ordered TiGe1.5Si0.5 (Pmma) | r2SCAN | Ti a-axis RMS displacement at 298 K: 0.064 Å | r.m.s. amplitude of vibration of titanium parallel to the b axis at 298 K: 0.063 Å | rms thermal displacement of Ti atoms parallel to c at 298 K: 0.066 Å | Ge a-axis RMS displacement at 298 K: 0.064 Å | r.m.s. amplitude of vibration of germanium parallel to the b axis at 298 K: 0.069 Å | rms thermal displacement of Ge atoms parallel to c at 298 K: 0.081 Å
α-SnS (Pnma), S vacancy, in the growth that favours it most | r2SCAN+rVV10 with HSE06 band edges (remark: further charges may be stable) | formation energy at the VBM for charge state +2: 0.55 eV | formation energy at the VBM for charge state +1: 1.03 eV | formation energy at the VBM for charge state 0: 1.49 eV | formation energy at the VBM for charge state -1: 2.63 eV | formation energy at the VBM for charge state -2: 3.73 eV
AgBr6Rb (P-1) | r2SCAN+rVV10 | enthalpy of formation: -0.56 eV atom⁻¹
melt-quenched amorphous Ti0.85Ba0.1Zr0.05Ox | r2SCAN+rVV10 (remark: a learned potential made the glass; this method failed its lab check; its conductivities tend to be low) | Allen-Feldman thermal conductivity at 300 K: 1.05 W m⁻¹ K⁻¹ | thermal diffusivity α at 300 K: 0.413 mm²/s
BeLiNi2 (Fm-3m) | PBEsol | net magnetization: 0.00 μB per atom
Li3AsO4 (lithium orthoarsenate) (Pmn21), at 600 K | r2SCAN | a-axis κ_ph within one 100 nm crystallite: 5.4 W m⁻¹ K⁻¹ | κ_L ∥ b (within one 100 nm grain): 4.0 W m⁻¹ K⁻¹ | intragranular κ_lat along the c axis (grain size 100 nm): 6.4 W m⁻¹ K⁻¹
CrI4Li2 (C2/m) | HSE06 | max. atomic spin moment m_s: 3.773 μB
ordered In2S0.5Se1.5Te (R3m) | TASK | electronic DOS in a window of about ±0.2 eV centered on the Fermi energy: 0.099 states/eV per atom
FeO(NO3) (Pna21) | r2SCAN+U+rVV10 | bulk elastic modulus: 24 GPa
B4Fe2V (Immm) | r2SCAN | energy by which FM order is favored over the best competing order: -21 meV per magnetic atom
GeSe4Zn2 (I-42m) | r2SCAN (remark: signs depend on the cell's orientation) | electronic contribution to the Pockels coefficient r41: 3.71 pm/V | electronic contribution to the Pockels coefficient r63: 3.91 pm/V
HfO2 (hafnium(IV) oxide) (Pca21), hafnium-site iron | r2SCAN with HSE06 band edges | luminescence band width at 300 K for capture of a hole by the defect with charge -2: 0.61 eV
CaSr2Te3 (Immm) | r2SCAN+rVV10 | Sr a-axis RMS displacement at 298 K: 0.107 Å | r.m.s. amplitude of vibration of strontium parallel to the b axis at 298 K: 0.105 Å | rms thermal displacement of Sr atoms parallel to c at 298 K: 0.109 Å | Ca a-axis RMS displacement at 298 K: 0.111 Å | r.m.s. amplitude of vibration of calcium parallel to the b axis at 298 K: 0.123 Å | rms thermal displacement of Ca atoms parallel to c at 298 K: 0.111 Å
NbHSeS (R3m) | r2SCAN+rVV10 | mean atomic volume: 16.1 A^3/atom
CaCuSi3 (I4mm) | r2SCAN | mean atomic volume: 16.8 A^3/atom
FeGeO6Sb (P-31c) | r2SCAN+U | largest atom-resolved magnetic moment: 4.10 μB | saturation magnetisation μ_0M_s: 0.00 T | energy by which FM order is favored over the best competing order: -20 meV per magnetic atom
HfSSe (P3m1), at 4 GPa | rVV10 | lowest zone-center optical phonon frequency (negative if imaginary): 22.78 cm^-1
Se6Sn2TaTl3 (C2/m) | r2SCAN+rVV10 | E_above_hull: 3 meV atom⁻¹ | atomization energy per atom: 3.82 eV atom⁻¹ | D_calc: 7.65 g/cm³ | SOC-corrected formation energy: -0.570 eV atom⁻¹
monoclinic lanthanum dititanate, free holes | HSE06+SOC (remark: The holes are so heavy that they may hop rather than move in bands, which the calculation assumes) | largest ratio of power factor to scattering time at 300 K: 4.6 ×10¹⁰ W/(m K² s) | largest ratio of power factor to scattering time at 600 K: 5.4 ×10¹⁰ W/(m K² s)
DyRh2B2C (I4/mmm) | r2SCAN | enthalpy of formation: -0.68 eV atom⁻¹
ordered MgSe0.5S0.5 (R-3m) | HSE06 | computed direct gap E_g^dir: 3.74 eV
Eu2N3Si (Cmce) | HSE06 | computed direct gap E_g^dir: 0.18 eV
CrCuFeSe4 (P4122) | r2SCAN | bulk elastic modulus: 76 GPa
IrSnZr2 (C2/m) | r2SCAN | computed energy gap: 0.00 eV